rhombohedral Ba₂IrNiZn₆ in R-3m, No. 166 | LDA (remark: doubtful: it includes the strain energy of another functional's geometry) | E_f: -0.2 eV atom⁻¹
SrIn2 in Imma | r2SCAN | E_f: -0.6 eV atom⁻¹